ilmenite-type NiMnO$_{3}$ / r2SCAN+U / ratio of bulk modulus to shear modulus 1.90 / speed of sound (longitudinal) 7.87 km s⁻¹ / sound velocity v$_{T}$ (shear mode) 4.38 km s⁻¹ / Debye sound velocity v$_{D}$ 4.87 km s⁻¹ / characteristic Debye temperature Θ 686 K / minimum lattice thermal conductivity κ$_{min}$ 2.1 W m-1 K-1